DFT results

crystal & symmetry & system & method & result \\
\hline
Cd$_{5}$ZnS$_{6}$ & Pm & neutral vacancy on the Cd sublattice (site 4 of 5), 24-atom host supercell, chemical potentials taken from the elemental phases & MACE-MPA-0 (machine-learned potential) & formation energy 2.97 eV \\
CaHfO3 & R-3c & electrons & HSE06 + spin-orbit coupling & highest power factor over relaxation time (with a coefficient of at least 100 microvolt per K, 300 K) 3.1 ×10¹⁰ W/(m K² s); highest power factor over relaxation time (with a coefficient of at least 100 microvolt per K, 600 K) 14 ×10¹⁰ W/(m K² s) \\
HgZn$_{4}$S$_{3}$Se$_{2}$ & Imm2 & - & HSE06 & computed smallest direct gap 2.034 eV \\
Cd$_{2}$(PO$_{4}$)(OH) & P-1 & - & r2SCAN & field gradient Vzz (H) 4.05 ×10²¹ V/m²; field gradient's asymmetry (H) 0.02; quadrupole coupling size (H) 0.280 MHz; highest NQR line (H) 0.211 MHz; field gradient Vzz (P) -1.21 ×10²¹ V/m²; field gradient's asymmetry (P) 0.26 \\